Simulation summary

[r2SCAN shifted to the HSE06 gap] RbClO3 (rubidium chlorate) (R3m, #160): direct-transition absorption onset at α = 1 × 10⁴ cm⁻¹ = 6.88 eV, theoretical E_onset − Eg = 0.00 eV, direct-transition absorption onset at α = 10 × 10⁴ cm⁻¹ = 7.12 eV, α_direct at λ = 589 nm = 0.00 per μm, photovoltaic efficiency limit of a 0.5 μm film from direct optical transitions = 0.0 %
[r2SCAN shifted to the HSE06 gap with spin–orbit coupling] Rb3PbMg2F9 (P-3m1): direct-transition absorption onset at α = 1 × 10⁴ cm⁻¹ = 6.07 eV, theoretical E_onset − Eg = 0.24 eV, direct-transition absorption onset at α = 10 × 10⁴ cm⁻¹ = 6.07 eV, α_direct at λ = 589 nm = 0.00 per μm, photovoltaic efficiency limit of a 0.5 μm film from direct optical transitions = 0.0 %
[r2SCAN shifted to the HSE06 gap] ordered In0.5Al0.5F2 (P4/mmm, #123): direct-transition absorption onset at α = 1 × 10⁴ cm⁻¹ = 4.14 eV, theoretical E_onset − Eg = 0.22 eV, direct-transition absorption onset at α = 10 × 10⁴ cm⁻¹ = 4.20 eV, α_direct at λ = 589 nm = 0.00 per μm, photovoltaic efficiency limit of a 0.5 μm film from direct optical transitions = 0.0 %
[r2SCAN shifted to the HSE06 gap] Mg2 Nb1 O6 Sc1 (R3, #146): direct-transition absorption onset at α = 1 × 10⁴ cm⁻¹ = 5.54 eV, theoretical E_onset − Eg = 0.14 eV, direct-transition absorption onset at α = 10 × 10⁴ cm⁻¹ = 5.60 eV, α_direct at λ = 589 nm = 0.00 per μm, photovoltaic efficiency limit of a 0.5 μm film from direct optical transitions = 0.0 %
[r2SCAN+rVV10 shifted to the HSE06 gap] Cu2SO4 (dicopper sulfate) (Fddd, #70): direct-transition absorption onset at α = 1 × 10⁴ cm⁻¹ = 3.72 eV, theoretical E_onset − Eg = 0.73 eV, direct-transition absorption onset at α = 10 × 10⁴ cm⁻¹ = 4.23 eV, α_direct at λ = 589 nm = 0.00 per μm, photovoltaic efficiency limit of a 0.5 μm film from direct optical transitions = 0.9 %
[r2SCAN shifted to the HSE06 gap with spin–orbit coupling] Cl6 Na4 Pb1 (Cmcm, #63): direct-transition absorption onset at α = 1 × 10⁴ cm⁻¹ = 4.50 eV, theoretical E_onset − Eg = 0.15 eV, direct-transition absorption onset at α = 10 × 10⁴ cm⁻¹ = 4.54 eV, α_direct at λ = 589 nm = 0.00 per μm, photovoltaic efficiency limit of a 0.5 μm film from direct optical transitions = 0.0 %
[r2SCAN+rVV10 shifted to the HSE06 gap] C14H16N2O4 (Pc, #7): direct-transition absorption onset at α = 1 × 10⁴ cm⁻¹ = 5.00 eV, theoretical E_onset − Eg = 0.71 eV, direct-transition absorption onset at α = 10 × 10⁴ cm⁻¹ = 5.34 eV, α_direct at λ = 589 nm = 0.00 per μm, photovoltaic efficiency limit of a 0.5 μm film from direct optical transitions = 0.0 %
[r2SCAN shifted to the HSE06 gap] Mg1 O13 Te6 (R-3, #148): direct-transition absorption onset at α = 1 × 10⁴ cm⁻¹ = 4.36 eV, theoretical E_onset − Eg = 0.11 eV, direct-transition absorption onset at α = 10 × 10⁴ cm⁻¹ = 4.39 eV, α_direct at λ = 589 nm = 0.00 per μm, photovoltaic efficiency limit of a 0.5 μm film from direct optical transitions = 0.0 %
[r2SCAN shifted to the HSE06 gap] Li1 N7 P4 (Pmn2_1, #31): direct-transition absorption onset at α = 1 × 10⁴ cm⁻¹ = 5.84 eV, theoretical E_onset − Eg = 0.11 eV, direct-transition absorption onset at α = 10 × 10⁴ cm⁻¹ = 6.29 eV, α_direct at λ = 589 nm = 0.00 per μm, photovoltaic efficiency limit of a 0.5 μm film from direct optical transitions = 0.0 %
[r2SCAN shifted to the HSE06 gap] 4M-yttrium selenide fluoride: direct-transition absorption onset at α = 1 × 10⁴ cm⁻¹ = 3.55 eV, theoretical E_onset − Eg = 0.50 eV, direct-transition absorption onset at α = 10 × 10⁴ cm⁻¹ = 3.92 eV, α_direct at λ = 589 nm = 0.00 per μm, photovoltaic efficiency limit of a 0.5 μm film from direct optical transitions = 1.3 %
[r2SCAN+rVV10 shifted to the HSE06 gap] C2H9NO6P2 (P-1, #2): direct-transition absorption onset at α = 1 × 10⁴ cm⁻¹ = 7.94 eV, theoretical E_onset − Eg = 0.41 eV, direct-transition absorption onset at α = 10 × 10⁴ cm⁻¹ = 8.69 eV, α_direct at λ = 589 nm = 0.00 per μm, photovoltaic efficiency limit of a 0.5 μm film from direct optical transitions = 0.0 %
[r2SCAN shifted to the HSE06 gap] Ba1 Er1 Li1 S3 (Cmcm, #63) (remark: 4f levels left out): direct-transition absorption onset at α = 1 × 10⁴ cm⁻¹ = 3.27 eV, theoretical E_onset − Eg = 0.54 eV, direct-transition absorption onset at α = 10 × 10⁴ cm⁻¹ = 4.37 eV, α_direct at λ = 589 nm = 0.00 per μm, photovoltaic efficiency limit of a 0.5 μm film from direct optical transitions = 2.2 %
[r2SCAN+rVV10 shifted to the HSE06 gap] Ce1 K3 S6 Y2 (C2/m, #12): direct-transition absorption onset at α = 1 × 10⁴ cm⁻¹ = 3.13 eV, theoretical E_onset − Eg = 0.19 eV, direct-transition absorption onset at α = 10 × 10⁴ cm⁻¹ = 5.51 eV, α_direct at λ = 589 nm = 0.00 per μm, photovoltaic efficiency limit of a 0.5 μm film from direct optical transitions = 2.7 %
[r2SCAN shifted to the HSE06 gap] Ba3 O4 Pt1 (I4/mmm, #139): direct-transition absorption onset at α = 1 × 10⁴ cm⁻¹ = 3.17 eV, theoretical E_onset − Eg = 0.12 eV, direct-transition absorption onset at α = 10 × 10⁴ cm⁻¹ = 3.53 eV, α_direct at λ = 589 nm = 0.00 per μm, photovoltaic efficiency limit of a 0.5 μm film from direct optical transitions = 2.8 %
[r2SCAN+rVV10 shifted to the HSE06 gap] C2H12Cl6N6Sn (C2/c): direct-transition absorption onset at α = 1 × 10⁴ cm⁻¹ = 4.76 eV, theoretical E_onset − Eg = 0.63 eV, direct-transition absorption onset at α = 10 × 10⁴ cm⁻¹ = 5.15 eV, α_direct at λ = 589 nm = 0.00 per μm, photovoltaic efficiency limit of a 0.5 μm film from direct optical transitions = 0.0 %
[r2SCAN+rVV10 shifted to the HSE06 gap] C26H22Br2N2O4 (P-1, #2): direct-transition absorption onset at α = 1 × 10⁴ cm⁻¹ = 4.51 eV, theoretical E_onset − Eg = 0.07 eV, direct-transition absorption onset at α = 10 × 10⁴ cm⁻¹ = 4.54 eV, α_direct at λ = 589 nm = 0.00 per μm, photovoltaic efficiency limit of a 0.5 μm film from direct optical transitions = 0.0 %